Calculated properties

AuK3I (P2_1/m, No. 11) by r2SCAN+rVV10 -> formation energy per atom -0.73 eV/atom
C6H8N10O10 (P-1, No. 2), at a pressure of 1.5 GPa by HSE06+BSE -> electron–hole binding energy of the lowest direct excitonic state 2.442 eV, optical gap (lowest bright exciton) 2.542 eV
Sr2CaSnTe4 (P2/m) by PET-OMat-S (machine-learned potential) -> minimum optical phonon frequency ω_min at the Γ point (imaginary modes negative) 43.06 cm-1, lattice thermal conductivity (κ_xx + κ_yy + κ_zz)/3 at 300 K 2.281 W/m-K, average lattice thermal conductivity of the isotopically pure crystal at 300 K 2.306 W/m-K
Ga2PtLa (Cmcm, No. 63) by r²SCAN -> formation energy per atom -0.97 eV/atom
K3Ag3As2 (R-3m), K on Ag's site by r2SCAN+rVV10 with HSE06 band edges -> number of singly occupied orbitals in the +1 charge state 1, number of singly occupied orbitals in the 0 charge state 0.00
Na2Ti3O7 (P21/m) by r2SCAN, harmonic (remark: without LO-TO splitting) -> highest-frequency Γ mode without LO–TO splitting 910 cm-1
Ir2FeRe3 (P-6m2, No. 187) by r²SCAN -> bulk modulus 337 GPa
ZrLiNO (Pmmn, No. 59) by PBEsol -> minimum optical phonon frequency ω_min at the Γ point (imaginary modes negative) 124.6 cm-1